{"formula": "wurtzite ZnO", "sg": "P63mc", "case": "carriers: electrons", "xc": "PBEsol, with HSE06's band energies", "momentum relaxation time τm of electrons [fs]": 51, "absolute value of the Seebeck coefficient S at n = 10¹⁸ cm⁻³ (n-type, same model) [μV/K]": 280, "acoustic-mode share of the resistance to electron transport, to the nearest 5 percent [%]": 25, "electron density-of-states effective mass (HSE06) [m_e]": 0.25}